Calculated properties

crystal  space group  system  functional  result
AgCo$_{2}$NiRh$_{2}$  Amm2  in the Co$_{2}$Cu$_{2}$NiAg lattice  PBEsol+DMFT  γ$_{el}$ 103.02 mJ/(mol K²)
GeNiSiZr$_{2}$  C2/m  -  r²SCAN  energy above hull (E$_{hull}$) 0.0 meV atom⁻¹; cohesive energy per atom 5.83 eV atom⁻¹; D(E$_{F}$) 0.64 per eV per atom; bare electronic specific heat coefficient γ 7.55 mJ/(mol K²); crystal density 6.93 g/cc
CrVO4-type indium phosphate (InPO4)  -  -  PBEsol  frequency of the lowest Γ-point optical mode (negative values denote imaginary frequencies) 86.48 cm⁻¹; α$_{V}$/3 (300 K) 5.878 ppm/°C; Grüneisen constant γ at room temperature 0.678; molar heat capacity at constant pressure and 300 K 101.34 J/(mol K); S at 298.15 K 102.84 J/(mol K)
GaMnSr$_{2}$Te$_{5}$  Cmc2$_{1}$  -  r2SCAN+rVV10  phonon entropy S$_{ph}$(50 K) 78.3 J/(mol K); phonon entropy S$_{ph}$(100 K) 183.6 J/(mol K); phonon entropy S$_{ph}$(200 K) 321.3 J/(mol K); phonon entropy S$_{ph}$(298 K) 406.8 J/(mol K); phonon entropy S$_{ph}$(600 K) 561.6 J/(mol K); phonon entropy S$_{ph}$(1000 K) 675.9 J/(mol K)
Ag$_{2}$HgSe$_{2}$  P2$_{1}$/c  -  r2SCAN, harmonic, at constant volume  C$_{V}$(298 K) from r2SCAN harmonic phonons 121.5 J/(mol K)
O$_{6}$SnTiY$_{2}$  P2$_{1}$/m  -  PET-MAD, harmonic, on a structure that the potential relaxed and DFT didn't  first phononic band gap edge ratio from a machine-learned interatomic potential (upper/lower, 1 when there is no gap) 1.02; zero-point energy from a machine-learned potential 61.5 meV atom⁻¹; MLIP vibrational entropy S$_{vib}$ at 298 K 207 J/(mol K)
Ba$_{2}$BiCmO$_{6}$  P2$_{1}$/c  -  r²SCAN  constant-volume heat capacity (Cv, 50 K) 0.78 k_B per atom; constant-volume heat capacity (Cv, 100 K) 1.53 k_B per atom; constant-volume heat capacity (Cv, 200 K) 2.27 k_B per atom; constant-volume heat capacity (Cv, 298 K) 2.60 k_B per atom; constant-volume heat capacity (Cv, 600 K) 2.89 k_B per atom; constant-volume heat capacity (Cv, 1000 K) 2.96 k_B per atom
SrPd2As4  I4/mmm  -  PBEsol+DMFT  γ$_{el}$ 4.326 mJ/(mol K²)
ScHf3As4  I4/mmm  -  r²SCAN  energy above hull (E$_{hull}$) 48 meV atom⁻¹; cohesive energy per atom 5.54 eV atom⁻¹; D(E$_{F}$) 0.36 per eV per atom; bare electronic specific heat coefficient γ 6.88 mJ/(mol K²); crystal density 9.23 g/cc; ΔE$_{f}$ with SOC -1.216 eV atom⁻¹
CSiTiW  R3m  under biaxial strain of +1.2% in the (0001) plane  PBEsol+DMFT  γ$_{el}$ 7.396 mJ/(mol K²)
Cu$_{4}$Ga$_{4}$Sc$_{3}$  Immm  -  r²SCAN  energy above hull (E$_{hull}$) 38 meV atom⁻¹; cohesive energy per atom 4.01 eV atom⁻¹; D(E$_{F}$) 0.65 per eV per atom; bare electronic specific heat coefficient γ 16.9 mJ/(mol K²); crystal density 6.29 g/cc
Ca$_{3}$La$_{2}$Pd$_{4}$  P2$_{1}$/c  -  r²SCAN  energy above hull (E$_{hull}$) 9 meV atom⁻¹; cohesive energy per atom 4.10 eV atom⁻¹; D(E$_{F}$) 0.44 per eV per atom; bare electronic specific heat coefficient γ 9.36 mJ/(mol K²); crystal density 6.03 g/cc